Calculated properties

r²SCAN + spin-orbit coupling run on AgMo2SbO8 (space group I-4) finished: r²SCAN energy gap with spin-orbit interaction = 1.98 eV